DFT-r2SCAN run on Mg₂Hf₃GeO₁₀ [Cm] finished: volume = 12.6 Å³/atom